Simulation summary

Q: What does r2SCAN give for Ba3Zn2O5 (P-1, No. 2)?
A: The volume of the conventional unit cell (Z = 6) is 1058 Å³ and the volume per atom is 17.64 Å³.

Q: What does LDA give for cubic antiperovskite Mg3NP?
A: The volume of the conventional unit cell is 71.35 Å³ and the number of atoms in the cell is 5.

Task: estimate the PET-MAD-S 1.6 (machine-learned potential) result for Sc4SiSe2S (Fmmm, No. 69).
Answer: volume of the conventional unit cell 636.7 Å³ and number of formula units Z 4

Task: estimate the r2SCAN+rVV10 result for Sc2Ni2SnTe (P-4m2).
Answer: volume of the conventional unit cell (Z = 1) 111.8 Å³